Compound; Space group; Theory; Calculated band gap by G0W0, before the exciton [eV]
Na6MgTi3Si2O8(PO4)4; P1; G₀W₀@r²SCAN, before the exciton; 5.64